DFT results

r2SCAN+rVV10 gives monoclinic InTi5Te8 in C2/m a volume of the unit cell of 732.5 Å³ and a number of atoms in the cell of 28.